Computed values

formula & space group & method & remark & p-type doping limit above the VBM [eV] & n-type doping limit (E_CBM − EF) [eV] \\
\hline
Cu₂AlBSe₄ & I-4, no. 82 & r2SCAN with HSE06 band edges & - & -0.42 & 1.89 \\
HfGe₂O₆ & C2/c, no. 15 & r2SCAN with HSE06 band edges & only lower bounds & 1.83 & 0.53 \\
ordered Mg₀.₅Cd₀.₅Te & R3m, no. 160 & r2SCAN+rVV10 with HSE06 band edges & - & 0.06 & -0.05 \\